DFT results

Nd$_2$Ni$_2$In (P4/mbm, #127), (1 0 0) facet, Nd-terminated, with Ni beneath by DFT (r2SCAN) -> WF 2.79 eV